DFT results

Calculations on Na$_2$ZrSe$_3$ (#12) with r²SCAN yield an electronic permittivity by r2SCAN of 6.51.
With r²SCAN, we obtain for monoclinic Cs₂RbGaOS₂ (No. 14) an electronic permittivity by r2SCAN of 3.37.